Simulation summary

1. Cr2P4O13 (space group P21/c): r²SCAN+U lattice vibrational entropy at 50 K 11 J/(mol K), lattice vibrational entropy at 100 K 53 J/(mol K), lattice vibrational entropy at 200 K 162 J/(mol K), lattice vibrational entropy at 298 K 264 J/(mol K), lattice vibrational entropy at 600 K 507 J/(mol K), lattice vibrational entropy at 1000 K 724 J/(mol K)
2. Pt2Se3 (space group R-3m): r²SCAN+rVV10 lattice vibrational entropy at 50 K 19.0 J/(mol K), lattice vibrational entropy at 100 K 59.5 J/(mol K), lattice vibrational entropy at 200 K 127.5 J/(mol K), lattice vibrational entropy at 298 K 173.5 J/(mol K), lattice vibrational entropy at 600 K 258.0 J/(mol K), lattice vibrational entropy at 1000 K 321.5 J/(mol K)
3. MoF3 (space group R-3c): r²SCAN+U lattice vibrational entropy at 50 K 8.0 J/(mol K), lattice vibrational entropy at 100 K 27.2 J/(mol K), lattice vibrational entropy at 200 K 66.0 J/(mol K), lattice vibrational entropy at 298 K 96.8 J/(mol K), lattice vibrational entropy at 600 K 159.6 J/(mol K), lattice vibrational entropy at 1000 K 208.8 J/(mol K)
4. Pr4Bi3 (space group I-43d): r²SCAN+rVV10 lattice vibrational entropy at 50 K 70.0 J/(mol K), lattice vibrational entropy at 100 K 162.4 J/(mol K), lattice vibrational entropy at 200 K 274.4 J/(mol K), lattice vibrational entropy at 298 K 342.3 J/(mol K), lattice vibrational entropy at 600 K 463.4 J/(mol K), lattice vibrational entropy at 1000 K 552.3 J/(mol K)
5. barium ditelluride (BaTe2) (space group #140): r²SCAN+rVV10 lattice vibrational entropy at 50 K 33.3 J/(mol K), lattice vibrational entropy at 100 K 72.6 J/(mol K), lattice vibrational entropy at 200 K 120.6 J/(mol K), lattice vibrational entropy at 298 K 149.7 J/(mol K), lattice vibrational entropy at 600 K 201.6 J/(mol K), lattice vibrational entropy at 1000 K 239.7 J/(mol K)
6. yttrium indium carbide Y3InC (space group #221): DFT-r2SCAN lattice vibrational entropy at 50 K 19.5 J/(mol K), lattice vibrational entropy at 100 K 61.0 J/(mol K), lattice vibrational entropy at 200 K 124.5 J/(mol K), lattice vibrational entropy at 298 K 168.5 J/(mol K), lattice vibrational entropy at 600 K 251.5 J/(mol K), lattice vibrational entropy at 1000 K 314.0 J/(mol K)
7. barium calcium fluoride BaCaF2 (space group #166): DFT-r2SCAN lattice vibrational entropy at 50 K 16.0 J/(mol K), lattice vibrational entropy at 100 K 48.0 J/(mol K), lattice vibrational entropy at 200 K 100.8 J/(mol K), lattice vibrational entropy at 298 K 136.8 J/(mol K), lattice vibrational entropy at 600 K 204.0 J/(mol K), lattice vibrational entropy at 1000 K 254.4 J/(mol K)
8. CPV3 (space group #63): DFT-r2SCAN lattice vibrational entropy at 50 K 2.5 J/(mol K), lattice vibrational entropy at 100 K 17.5 J/(mol K), lattice vibrational entropy at 200 K 58.0 J/(mol K), lattice vibrational entropy at 298 K 93.5 J/(mol K), lattice vibrational entropy at 600 K 169.5 J/(mol K), lattice vibrational entropy at 1000 K 231.0 J/(mol K)
9. wurtzite cadmium selenide (CdSe) (space group #186): r²SCAN+rVV10 lattice vibrational entropy at 50 K 17.4 J/(mol K), lattice vibrational entropy at 100 K 38.2 J/(mol K), lattice vibrational entropy at 200 K 67.6 J/(mol K), lattice vibrational entropy at 298 K 86.4 J/(mol K), lattice vibrational entropy at 600 K 120.6 J/(mol K), lattice vibrational entropy at 1000 K 145.8 J/(mol K); vs experiment: standard entropy 85.6 J/(mol K) (α, 298.15 K, second-law evaluation, uncertainty 5, Knudsen effusion vapour pressure)
10. Ba2SrCaO4 (space group P2/m): DFT-r2SCAN lattice vibrational entropy at 50 K 24.0 J/(mol K), lattice vibrational entropy at 100 K 79.2 J/(mol K), lattice vibrational entropy at 200 K 176.8 J/(mol K), lattice vibrational entropy at 298 K 246.4 J/(mol K), lattice vibrational entropy at 600 K 379.2 J/(mol K), lattice vibrational entropy at 1000 K 480.0 J/(mol K)
11. cesium rubidium vanadium sulfide CsRbVS3 (space group #12): r²SCAN+rVV10 lattice vibrational entropy at 50 K 43.2 J/(mol K), lattice vibrational entropy at 100 K 98.4 J/(mol K), lattice vibrational entropy at 200 K 175.8 J/(mol K), lattice vibrational entropy at 298 K 228.0 J/(mol K), lattice vibrational entropy at 600 K 327.6 J/(mol K), lattice vibrational entropy at 1000 K 402.6 J/(mol K)
12. MnScO3 (space group P21/c): r²SCAN+U lattice vibrational entropy at 50 K 4.0 J/(mol K), lattice vibrational entropy at 100 K 17.5 J/(mol K), lattice vibrational entropy at 200 K 54.0 J/(mol K), lattice vibrational entropy at 298 K 87.5 J/(mol K), lattice vibrational entropy at 600 K 162.5 J/(mol K), lattice vibrational entropy at 1000 K 223.5 J/(mol K)
13. Cl8NW2 (space group #2): r²SCAN+U+rVV10 lattice vibrational entropy at 50 K 56 J/(mol K), lattice vibrational entropy at 100 K 135 J/(mol K), lattice vibrational entropy at 200 K 266 J/(mol K), lattice vibrational entropy at 298 K 360 J/(mol K), lattice vibrational entropy at 600 K 539 J/(mol K), lattice vibrational entropy at 1000 K 676 J/(mol K)
14. calcium palladium vanadium oxide CaPdVO5 (space group #2): DFT-r2SCAN lattice vibrational entropy at 50 K 10.4 J/(mol K), lattice vibrational entropy at 100 K 40.8 J/(mol K), lattice vibrational entropy at 200 K 108.0 J/(mol K), lattice vibrational entropy at 298 K 162.4 J/(mol K), lattice vibrational entropy at 600 K 281.6 J/(mol K), lattice vibrational entropy at 1000 K 377.6 J/(mol K)
15. L12 Pd3Sn: DFT-r2SCAN lattice vibrational entropy at 50 K 20.0 J/(mol K), lattice vibrational entropy at 100 K 61.2 J/(mol K), lattice vibrational entropy at 200 K 120.4 J/(mol K), lattice vibrational entropy at 298 K 158.4 J/(mol K), lattice vibrational entropy at 600 K 226.8 J/(mol K), lattice vibrational entropy at 1000 K 277.6 J/(mol K)
16. Na2O7P2Pd (space group #15): DFT-r2SCAN lattice vibrational entropy at 50 K 17 J/(mol K), lattice vibrational entropy at 100 K 59 J/(mol K), lattice vibrational entropy at 200 K 146 J/(mol K), lattice vibrational entropy at 298 K 220 J/(mol K), lattice vibrational entropy at 600 K 384 J/(mol K), lattice vibrational entropy at 1000 K 523 J/(mol K)
17. Ba2O9P2V (space group #15): r²SCAN+U lattice vibrational entropy at 50 K 31 J/(mol K), lattice vibrational entropy at 100 K 91 J/(mol K), lattice vibrational entropy at 200 K 200 J/(mol K), lattice vibrational entropy at 298 K 287 J/(mol K), lattice vibrational entropy at 600 K 480 J/(mol K), lattice vibrational entropy at 1000 K 644 J/(mol K)
18. sodium tetrahydroxocuprate(II) (Na2Cu(OH)4) (space group #33): DFT-r2SCAN lattice vibrational entropy at 50 K 12 J/(mol K), lattice vibrational entropy at 100 K 47 J/(mol K), lattice vibrational entropy at 200 K 124 J/(mol K), lattice vibrational entropy at 298 K 188 J/(mol K), lattice vibrational entropy at 600 K 329 J/(mol K), lattice vibrational entropy at 1000 K 446 J/(mol K)
19. copper magnesium oxide Cu2MgO4 (space group #141): DFT-r2SCAN lattice vibrational entropy at 50 K 7.7 J/(mol K), lattice vibrational entropy at 100 K 29.4 J/(mol K), lattice vibrational entropy at 200 K 79.1 J/(mol K), lattice vibrational entropy at 298 K 123.9 J/(mol K), lattice vibrational entropy at 600 K 226.1 J/(mol K), lattice vibrational entropy at 1000 K 310.1 J/(mol K)
20. scandium titanium nitride Sc4TiN4 (space group #87): DFT-r2SCAN lattice vibrational entropy at 50 K 2.7 J/(mol K), lattice vibrational entropy at 100 K 20.7 J/(mol K), lattice vibrational entropy at 200 K 83.7 J/(mol K), lattice vibrational entropy at 298 K 144.9 J/(mol K), lattice vibrational entropy at 600 K 280.8 J/(mol K), lattice vibrational entropy at 1000 K 390.6 J/(mol K)
21. C4H4BrCsN2O3 (space group #14): r²SCAN+rVV10 lattice vibrational entropy at 50 K 45 J/(mol K), lattice vibrational entropy at 100 K 105 J/(mol K), lattice vibrational entropy at 200 K 190 J/(mol K), lattice vibrational entropy at 298 K 255 J/(mol K), lattice vibrational entropy at 600 K 408 J/(mol K), lattice vibrational entropy at 1000 K 555 J/(mol K)
22. AsPtS4 (space group #12): r²SCAN+rVV10 lattice vibrational entropy at 50 K 13.8 J/(mol K), lattice vibrational entropy at 100 K 46.2 J/(mol K), lattice vibrational entropy at 200 K 113.4 J/(mol K), lattice vibrational entropy at 298 K 164.4 J/(mol K), lattice vibrational entropy at 600 K 263.4 J/(mol K), lattice vibrational entropy at 1000 K 338.4 J/(mol K)
23. La3AuGeSe7 (space group P63): r²SCAN+rVV10 lattice vibrational entropy at 50 K 68 J/(mol K), lattice vibrational entropy at 100 K 190 J/(mol K), lattice vibrational entropy at 200 K 365 J/(mol K), lattice vibrational entropy at 298 K 478 J/(mol K), lattice vibrational entropy at 600 K 682 J/(mol K), lattice vibrational entropy at 1000 K 834 J/(mol K)
24. BaCa4Te5 (space group C2/m): r²SCAN+rVV10 lattice vibrational entropy at 50 K 65 J/(mol K), lattice vibrational entropy at 100 K 175 J/(mol K), lattice vibrational entropy at 200 K 326 J/(mol K), lattice vibrational entropy at 298 K 421 J/(mol K), lattice vibrational entropy at 600 K 593 J/(mol K), lattice vibrational entropy at 1000 K 720 J/(mol K)
25. cristobalite-type boron arsenate (BAsO4) (space group #82): DFT-r2SCAN lattice vibrational entropy at 50 K 4.2 J/(mol K), lattice vibrational entropy at 100 K 16.8 J/(mol K), lattice vibrational entropy at 200 K 47.4 J/(mol K), lattice vibrational entropy at 298 K 77.4 J/(mol K), lattice vibrational entropy at 600 K 152.4 J/(mol K), lattice vibrational entropy at 1000 K 220.8 J/(mol K)
26. stannite Cu2HgSnTe4: r²SCAN+rVV10 lattice vibrational entropy at 50 K 72.8 J/(mol K), lattice vibrational entropy at 100 K 162.4 J/(mol K), lattice vibrational entropy at 200 K 283.2 J/(mol K), lattice vibrational entropy at 298 K 360.0 J/(mol K), lattice vibrational entropy at 600 K 496.8 J/(mol K), lattice vibrational entropy at 1000 K 598.4 J/(mol K)
27. CsAlF4·2H2O (space group #15): DFT-r2SCAN lattice vibrational entropy at 50 K 28 J/(mol K), lattice vibrational entropy at 100 K 72 J/(mol K), lattice vibrational entropy at 200 K 151 J/(mol K), lattice vibrational entropy at 298 K 216 J/(mol K), lattice vibrational entropy at 600 K 361 J/(mol K), lattice vibrational entropy at 1000 K 487 J/(mol K)
28. SrYCuS3 (space group Pnma): DFT-r2SCAN lattice vibrational entropy at 50 K 18.6 J/(mol K), lattice vibrational entropy at 100 K 62.4 J/(mol K), lattice vibrational entropy at 200 K 139.2 J/(mol K), lattice vibrational entropy at 298 K 192.6 J/(mol K), lattice vibrational entropy at 600 K 293.4 J/(mol K), lattice vibrational entropy at 1000 K 369.0 J/(mol K)
29. GaSiTe3 (space group #162): r²SCAN+rVV10 lattice vibrational entropy at 50 K 36.0 J/(mol K), lattice vibrational entropy at 100 K 87.5 J/(mol K), lattice vibrational entropy at 200 K 157.5 J/(mol K), lattice vibrational entropy at 298 K 203.0 J/(mol K), lattice vibrational entropy at 600 K 287.0 J/(mol K), lattice vibrational entropy at 1000 K 350.5 J/(mol K)
30. B6Ba7O18Ti (space group #148): DFT-r2SCAN lattice vibrational entropy at 50 K 80 J/(mol K), lattice vibrational entropy at 100 K 227 J/(mol K), lattice vibrational entropy at 200 K 493 J/(mol K), lattice vibrational entropy at 298 K 694 J/(mol K), lattice vibrational entropy at 600 K 1136 J/(mol K), lattice vibrational entropy at 1000 K 1507 J/(mol K)
31. hafnium aluminum carbide Hf4AlC3 (space group #194): DFT-r2SCAN lattice vibrational entropy at 50 K 12.0 J/(mol K), lattice vibrational entropy at 100 K 52.0 J/(mol K), lattice vibrational entropy at 200 K 126.4 J/(mol K), lattice vibrational entropy at 298 K 184.0 J/(mol K), lattice vibrational entropy at 600 K 306.4 J/(mol K), lattice vibrational entropy at 1000 K 404.0 J/(mol K)
32. Ba2C3Cs2O9 (space group #199): DFT-r2SCAN lattice vibrational entropy at 50 K 70 J/(mol K), lattice vibrational entropy at 100 K 176 J/(mol K), lattice vibrational entropy at 200 K 326 J/(mol K), lattice vibrational entropy at 298 K 430 J/(mol K), lattice vibrational entropy at 600 K 645 J/(mol K), lattice vibrational entropy at 1000 K 829 J/(mol K)